First-principles data

Q: What does rMS-RPBEl give for tetragonal Mg₄Ru₂CuAg (P4/mmm) (superlattice with a 3 + 3 repeat)?
A: The DOS within ~0.4 eV of E_F is 0.481 states/eV per atom.

Q: What does HSE06+D3 give for C6H5AsO3 (P21/m) (at 1 GPa)?
A: The V/N is 10 A^3/atom.